Computed values

GGA-PBEsol run on americium oxychloride (AmOCl) in P4/nmm, no. 129 finished: maximum atom-resolved spin moment = 5.333 μB
WC run on LaCu2F6 in C2/m, (110) surface, 7.4 Å film finished: maximum atom-resolved spin moment = 0.436 μB
HSE06 hybrid DFT run on Ba2F2BrI in P4mm, S substituting for Br, 1 in 4 (remark: doubtful: two programs disagree under PBEsol) finished: maximum atom-resolved spin moment = 0.858 μB
HSE06 hybrid DFT run on InFeVBr6 in P312 (remark: not the ground state) finished: maximum atom-resolved spin moment = 4.013 μB
r2SCAN+rVV10 run on MnHfF6 in Fm-3m finished: maximum atom-resolved spin moment = 4.442 μB
HSE06 hybrid DFT run on Cu2BiMnSe4 in I-42m, no. 121, at the lattice parameters of Cu2InMnSe4 finished: maximum atom-resolved spin moment = 4.213 μB
r2SCAN meta-GGA run on RbIrSbO6 in P312, no. 149, +5.4% shear deformation between [11-20] and [0001] finished: maximum atom-resolved spin moment = 1.519 μB, strain energy per atom = 2.041 meV per atom, shear stress component = 0.667 GPa
PBEsol+SOC run on CaMn2O5 in Pmmn, +3% uniaxial strain along [001] finished: maximum atom-resolved spin moment = 2.504 μB, maximum on-site orbital magnetic moment (absolute value) = 0.023 μB
GAM run on MoInO4 in Cmmm, (010) surface, 6.8 Å film finished: maximum atom-resolved spin moment = 0.989 μB
WC run on CsLiFeS2 in Cmme, no. 67, 120° spiral spin structure finished: maximum atom-resolved spin moment = 2.815 μB, ΔE vs. the FM-start solution = 69.48 meV per Fe atom
TASK run on BaMgRu2O8 in I-4, no. 82 finished: maximum atom-resolved spin moment = 1.097 μB
r2SCAN meta-GGA run on B2 cobalt monosilicide finished: maximum atom-resolved spin moment = 0.970 μB